Simulation summary

We ran DFT-r2SCAN on RbK2OsO4 (I-4m2) and found that its unit cell volume is 297.0 Å³, its number of formula units Z is 2 and its volume per atom is 18.56 Å³.
We ran DFT-PBEsol on Ga2AlP2Sb (P3m1) and found that its unit cell volume (Z = 1) is 137.2 Å³.
When colquiriite-type LiCaGaF6 is calculated with DFT-r2SCAN, the cell volume V is 216.9 Å³, the number of atoms in the cell is 18 and the volume per atom is 12.05 Å³.
When CaPt2Sn (P4/mmm) is calculated with r2SCAN+SOC, the unit cell volume (4 atoms) is 76.01 Å³.
We ran DFT-PBEsol on Ni3Pd (Imm2) and found that its volume of the conventional unit cell is 92.76 Å³ and its number of atoms in the cell is 8.
When Fe2PtNi (Cmmm) is calculated with DFT-PBEsol, the cell volume V (8 atoms) is 97.70 Å³ and the volume per atom is 12.21 Å³.
We ran r2SCAN+SOC on UNi4Zn (F-43m) and found that its volume of the unit cell is 313.8 Å³ and its number of atoms in the cell is 24.
When BaLiAs (Cmcm) is calculated with DFT-r2SCAN, the cell volume V is 377.5 Å³ and the number of atoms in the cell is 12.
We ran rSCAN on zinc-blende GaBi and found that its unit cell volume is 257.5 Å³ and its number of formula units Z is 4.
When zircon-type ScVO4 is calculated with GAM, the cell volume V is 291.8 Å³ and the number of formula units Z is 4.
When GeBi2P2I2 (R-3m) is calculated with r2SCAN+rVV10, the conventional cell volume (hexagonal axes) is 597.6 Å³, the number of atoms in the cell is 21 and the volume per atom is 28.46 Å³.
When Sc4AlN5 (Immm) is calculated with PET-OMat-S+D3(BJ) (machine-learned potential), the volume of the conventional unit cell is 213.9 Å³ and the number of atoms in the cell is 20.
When GeSb2Se5 (P-1) is calculated with r2SCAN+rVV10, the volume of the conventional unit cell (16 atoms) is 479.7 Å³ and the volume per atom is 29.98 Å³.
When Sc2NiAl4Si2 (I4/mmm) is calculated with DFT-r2SCAN, the unit cell volume is 295.9 Å³, the number of formula units Z is 2 and the volume per atom is 16.44 Å³.
When RhAu3Sb2 (Pbam) is calculated with r2SCAN+rVV10, the unit cell volume is 245.4 Å³ and the number of atoms in the cell is 12.
When rock-salt BaSe (Fm-3m) is calculated with DFT (LDA), the cell volume (8 atoms) is 273.1 Å³.